Simulation summary

We ran r2SCAN, against HSE06's band edges on S(i) in cubic silicon dicarbodiimide (Pn-3m) and found that its donor depth below Ec is 4.31 eV, its acceptor transition level relative to the valence band maximum is 2.66 eV and its depth of the defect's deepest level from the nearer band edge is 2.66 eV.